First-principles data

We ran HSE06 hybrid DFT on vulcanite CuTe and found that its conventional cell volume is 97.72 Å³ and its number of atoms in the cell is 4.

We ran rVV10 on KAgO (P4/nmm) and found that its volume of the conventional unit cell (6 atoms) is 106.7 Å³.

We ran r2SCAN meta-GGA on CaYPd5Ge2 (P4/mmm) and found that its volume of the unit cell is 159.9 Å³, its number of formula units Z is 1 and its volume per atom is 17.77 Å³.

When 2H-SnS2 is calculated with PET-MAD-S 1.6+D3(BJ) (machine-learned potential), the unit cell volume (Z = 1) is 68.67 Å³.

We ran DFT (PBEsol) on TaOTe (Pmn21) and found that its cell volume V is 105.9 Å³ and its number of formula units Z is 2.

When TiSi11N16 (Pm) is calculated with HSE06 hybrid DFT, the volume of the unit cell is 297.6 Å³ and the number of formula units Z is 1.

When InGa5Sb6 (P-4m2) is calculated with r2SCAN meta-GGA, the conventional cell volume is 358.1 Å³ and the number of formula units Z is 1.

We ran vdW-DF2 on CsGeSbI6 (P312) (remark: doubtful: it relaxed to a cell whose proportions differ from the given one's by over 8%) and found that its conventional cell volume (9 atoms) is 437.6 Å³.

We ran r2SCAN meta-GGA on AgHgPS2O2 (C2) and found that its volume of the conventional unit cell is 274.3 Å³ and its number of formula units Z is 2.

We ran MACE-MPA-0 (machine-learned potential) on BeGeAs2 (R3m) and found that its unit cell volume (hexagonal axes) is 243.3 Å³ and its number of atoms in the cell is 12.

We ran DFT-LDA on Ga2S3 (Cm) and found that its unit cell volume (Z = 4) is 449.3 Å³.

When SrCoGa2 (Cmcm) is calculated with r2SCAN meta-GGA, the cell volume V (16 atoms) is 329.1 Å³.

We ran DFT (PBEsol) on MgCd3S2Se2 (R3m) and found that its unit cell volume (hexagonal axes) is 490.9 Å³ and its number of formula units Z is 3.

We ran r2SCAN meta-GGA on FrNH2 (P2_1/m) and found that its unit-cell volume is 153.5 Å³ and its number of formula units Z is 2.

We ran r2SCAN meta-GGA on Sr4Pt3Ga (Pmm2) and found that its conventional cell volume is 221.9 Å³ and its number of atoms in the cell is 8.

When Lu2FeO4 (I41/amd) is calculated with r2SCAN+U, the unit cell volume is 383.3 Å³ and the number of formula units Z is 4.